Simulation summary

Calculations on a ZrSi contact on α-Ga₂O₃(112̄0) with r²SCAN yield an interface energy of -3.15 J m⁻².
With r²SCAN, we obtain for a Hf₂Ga₃ contact on CdSe(0001) an interface energy of 0.30 J m⁻².
With r²SCAN, we obtain for MoIr3 on diamond(111) an interface energy of 4.12 J m⁻².
With r²SCAN, we obtain for NiSi on Si(001), with segregated P an interface energy of 1.23 J m⁻².
With r²SCAN, we obtain for LaIr5 on SiGe(001) an interface energy of -1.26 J m⁻².
Calculations on a VH₂ contact on 4H-SiC(0001) with r²SCAN yield an interface energy of 0.78 J m⁻².
Calculations on a HfSi₂ contact on ZnS(001) with r²SCAN yield an interface energy of 0.06 J m⁻².
Calculations on a WP₂ contact on Si(001) with r²SCAN yield an interface energy of 1.35 J m⁻².